Simulation summary

Compound, Method, Stark dipole moment along z [D]
"OV⁰ in strained 3C-SiC with ε = (+1.5%, +1.5%, 0%)", ΔSCF r²SCAN with Berry-phase dipoles, -0.672